Computed values

Rb2LiPuF6 (space group Fm-3m)
functional: r²SCAN
site moments (Pu): 4.34 μB

Sr8In2Ge (space group C2/m, no. 12)
functional: r²SCAN
site moments (In): -0.05 μB
site moments (Ge): -0.10 μB

Rb3MnBr7 (space group P4/mbm)
functional: r2SCAN+U+rVV10
site moments (Mn): 3.57 μB

Ag3SbBr8 (space group R-3m, no. 166)
functional: r2SCAN+rVV10
site moments (Ag): 0.15 μB
site moments (Sb): 0.03 μB

Ag2Mn3O8 (space group C2/m, no. 12)
functional: r2SCAN+U
site moments (Ag): -0.37 μB

Y2ScMg3 (space group P4/mmm, no. 123)
functional: r²SCAN
site moments (Y): -0.04 μB
site moments (Sc): 0.21 μB

GdRuB2 (space group Pnma, no. 62)
functional: r²SCAN
site moments (Gd): 6.98 μB
site moments (Ru): -0.33 μB
site moments (B): -0.05 μB

Ti2Ni3Zn2 (space group R-3m, no. 166)
functional: r²SCAN
site moments (Ti): 0.12 μB

Cr5Te4Se4 (space group C2/m, no. 12)
functional: r²SCAN
site moments (Se): -0.17 μB

Rb3VOF5 (space group I4mm, no. 107)
functional: r2SCAN+U
site moments (V): 0.74 μB
site moments (O): -0.10 μB

NiMn(OH)2Cl2 (space group P3m1, no. 156)
functional: r2SCAN+U+rVV10
site moments (Ni): 1.70 μB